{"compound": "cubic GaP(100)/tetragonal AlInAs₂(001) [zincblende (100)] stack", "method": "r2SCAN+rVV10", "minimum interfacial distance [angstrom]": 2.36}
{"compound": "wolframite indium niobate", "system": "-0.8% strain applied along the [100] axis", "method": "DFT (PBEsol)", "energy difference ΔE with respect to the unstrained lattice [meV per atom]": 0.351, "uniaxial stress (tension positive) [GPa]": -1.066}